Computed values

formula, space group, method, result
rhombohedral LaIr2PdAl4, R-3m, r2SCAN meta-GGA, mean Bader basin volume (La) 24.7 Å³; mean Bader basin volume (Ir) 31.6 Å³; mean Bader basin volume (Pd) 18.6 Å³; mean Bader basin volume (Al) 8.7 Å³
hexagonal YNiCu, P-6m2, r2SCAN meta-GGA, mean Bader basin volume (Y) 15.4 Å³; mean Bader basin volume (Ni) 19.0 Å³; mean Bader basin volume (Cu) 18.3 Å³
RbB3N2H12, P21/c, r2SCAN meta-GGA, mean Bader basin volume (Rb) 28.2 Å³; mean Bader basin volume (B) 2.9 Å³; mean Bader basin volume (N) 12.8 Å³; mean Bader basin volume (H) 8.9 Å³
monoclinic Ca5Cu4, P21/c, r2SCAN meta-GGA, mean Bader basin volume (Ca) 16.7 Å³; mean Bader basin volume (Cu) 36.1 Å³
triclinic Fe2Co3Pt, P-1, r2SCAN meta-GGA, mean Bader basin volume (Fe) 10.9 Å³; mean Bader basin volume (Co) 11.1 Å³; mean Bader basin volume (Pt) 17.6 Å³
BeAlSiO4(OH), P21/c, r2SCAN meta-GGA, mean Bader basin volume (Be) 1.4 Å³; mean Bader basin volume (Al) 3.2 Å³; mean Bader basin volume (H) 2.3 Å³; mean Bader basin volume (Si) 2.7 Å³; mean Bader basin volume (O) 13.7 Å³
hexagonal YTiB4, P6/mmm, r2SCAN meta-GGA, mean Bader basin volume (Y) 13.4 Å³; mean Bader basin volume (Ti) 8.4 Å³; mean Bader basin volume (B) 9.8 Å³
monoclinic CaFe2Ge2, C2/m, r2SCAN meta-GGA, mean Bader basin volume (Ca) 13.2 Å³; mean Bader basin volume (Fe) 14.3 Å³; mean Bader basin volume (Ge) 22.0 Å³
monoclinic La4N2TeSe2, C2/m, r²SCAN+rVV10, mean Bader basin volume (La) 23.4 Å³; mean Bader basin volume (N) 16.4 Å³; mean Bader basin volume (Te) 45.1 Å³; mean Bader basin volume (Se) 40.7 Å³
monoclinic PbFe2(AsO4)2(OH)2, C2/m, r²SCAN+U, mean Bader basin volume (Pb) 21.2 Å³; mean Bader basin volume (Fe) 7.8 Å³; mean Bader basin volume (H) 1.6 Å³; mean Bader basin volume (As) 7.7 Å³; mean Bader basin volume (O) 14.2 Å³
monoclinic Ta2TeO8, C2/m, r2SCAN meta-GGA, mean Bader basin volume (Ta) 10.7 Å³; mean Bader basin volume (Te) 8.0 Å³; mean Bader basin volume (O) 16.2 Å³
tetragonal Ni15CuZn4, P4/mmm, r2SCAN meta-GGA, mean Bader basin volume (Ni) 11.1 Å³; mean Bader basin volume (Cu) 10.5 Å³; mean Bader basin volume (Zn) 10.4 Å³
tetragonal ScIr2Ga, P4/mmm, r2SCAN meta-GGA, mean Bader basin volume (Sc) 8.8 Å³; mean Bader basin volume (Ir) 19.9 Å³; mean Bader basin volume (Ga) 11.5 Å³
CoInGa2O6, C2/c, r²SCAN+U, mean Bader basin volume (Co) 7.9 Å³; mean Bader basin volume (In) 11.3 Å³; mean Bader basin volume (Ga) 8.8 Å³; mean Bader basin volume (O) 13.1 Å³
triclinic C12H10Cl2HgN4, P-1, r²SCAN+rVV10, mean Bader basin volume (Hg) 22.4 Å³; mean Bader basin volume (C) 10.2 Å³; mean Bader basin volume (N) 12.9 Å³; mean Bader basin volume (H) 6.3 Å³; mean Bader basin volume (Cl) 33.2 Å³
AuGaTe3, P-1, r²SCAN+rVV10, mean Bader basin volume (Au) 25.0 Å³; mean Bader basin volume (Ga) 17.7 Å³; mean Bader basin volume (Te) 35.8 Å³
Y4CoAu3, P4/mmm, r2SCAN meta-GGA, mean Bader basin volume (Y) 15.7 Å³; mean Bader basin volume (Co) 24.8 Å³; mean Bader basin volume (Au) 30.1 Å³
Sr2AgIn7, P-4m2, r2SCAN meta-GGA, mean Bader basin volume (Sr) 22.3 Å³; mean Bader basin volume (Ag) 26.4 Å³; mean Bader basin volume (In) 29.7 Å³
monoclinic Rb3Na2LiI6, C2/m, r²SCAN+rVV10, mean Bader basin volume (Rb) 29.8 Å³; mean Bader basin volume (Na) 10.5 Å³; mean Bader basin volume (Li) 4.8 Å³; mean Bader basin volume (I) 58.5 Å³
tetragonal La6FeNiIn2, I4mm, r2SCAN meta-GGA, mean Bader basin volume (La) 27.1 Å³; mean Bader basin volume (Fe) 18.7 Å³; mean Bader basin volume (Ni) 20.8 Å³; mean Bader basin volume (In) 49.7 Å³
cubic MgAuGa, F-43m, r2SCAN meta-GGA, mean Bader basin volume (Mg) 6.4 Å³; mean Bader basin volume (Au) 33.0 Å³; mean Bader basin volume (Ga) 20.1 Å³
hexagonal Am, P63/mmc, r2SCAN meta-GGA, mean Bader basin volume (Am) 33.8 Å³
tetragonal Fe3RhPt12, P4/mmm, r2SCAN meta-GGA, mean Bader basin volume (Fe) 9.5 Å³; mean Bader basin volume (Rh) 13.5 Å³; mean Bader basin volume (Pt) 16.1 Å³
monoclinic AgTa2Se2S4, C2/m, r²SCAN+rVV10, mean Bader basin volume (Ag) 19.2 Å³; mean Bader basin volume (Ta) 12.2 Å³; mean Bader basin volume (Se) 26.2 Å³; mean Bader basin volume (S) 23.2 Å³